{"compound": "CsMn(CO3)2", "space_group": "No. 2", "method": "r2SCAN+U", "energy above hull [meV/atom]": 0.0, "density [g/cm³]": 3.61}
{"compound": "SrEuCl4", "space_group": "No. 123", "method": "r2SCAN+rVV10", "energy above hull [meV/atom]": 17, "cohesive energy [eV/atom]": 4.47, "density [g/cm³]": 3.82}
{"compound": "KLiBeH4", "space_group": "No. 11", "method": "DFT-r2SCAN", "energy above hull [meV/atom]": 10, "cohesive energy [eV/atom]": 2.58, "density [g/cm³]": 1.25}
{"compound": "Sn7Cl2F12", "space_group": "P-6", "method": "DFT-r2SCAN", "energy above hull [meV/atom]": 68, "cohesive energy [eV/atom]": 3.89, "density [g/cm³]": 5.10, "formation energy with spin-orbit coupling [eV/atom]": -2.162}